Calculated properties

| Crystal | Symmetry | Functional | Result |
|---|---|---|---|
| lanthanum zinc titanium oxide La2ZnTiO6 | Fm-3m | SevenNet-0 (machine-learned potential) | cell volume V 498.2 Å³; number of atoms in the cell 40; volume per atom 12.45 Å³ |
| orthorhombic PdS2 | - | SCAN | cell volume V 239.2 Å³; number of atoms in the cell 12 |
| Li4Si2SeS5 | P1 | SevenNet-l3i5 (machine-learned potential) | cell volume V 248.3 Å³; number of formula units Z 1 |
| ilmenite-type BiAgO3 | - | r2SCAN | cell volume V (hexagonal axes) 441.6 Å³; number of formula units Z 6 |
| rubidium tin oxide Rb2SnO2 | P2_12_12_1 | r2SCAN | cell volume V (Z = 4) 488.8 Å³; volume per atom 24.44 Å³ |
| cubic SrZrO3 | Pm-3m | PET-OMAD-S+D3(BJ) (machine-learned potential) | cell volume V 69.09 Å³; number of atoms in the cell 5 |
| strontium indium vanadium oxide Sr2InVO6 | P4/mmm | PBEsol | cell volume V (Z = 1) 127.3 Å³ |
| platinum bismuth antimonide Pt2BiSb | P-6m2 | r2SCAN | cell volume V 87.96 Å³; number of formula units Z 1 |
| scandium ruthenium nickel germanide ScRuNiGe2 | I-4m2 | SevenNet-0 (machine-learned potential) | cell volume V 161.1 Å³; number of atoms in the cell 10 |
| W2Nb4Si3Ge | Amm2 | vdW-DF3-opt1 | cell volume V (20 atoms) 308.1 Å³; volume per atom 15.40 Å³ |
| alpha-AgGaO2 | R-3m | vdW-DF2 | cell volume V (hexagonal axes, 12 atoms) 160.2 Å³ |
| delafossite GaCuO2 | - | r2SCAN+U+rVV10 | cell volume V (hexagonal axes) 129.8 Å³; number of formula units Z 3 |